{"formula": "SrGdO4", "sg": "Cm", "xc": "DFT-r2SCAN", "shear modulus (Hill average) [GPa]": 22.22, "Young's modulus (Hill average) [GPa]": 60.62, "largest spin moment on one atom [μB]": 6.877, "Poisson's ratio (Hill average)": 0.364, "longitudinal speed of sound in a polycrystal [km/s]": 4.323, "transverse speed of sound in a polycrystal [km/s]": 2.000}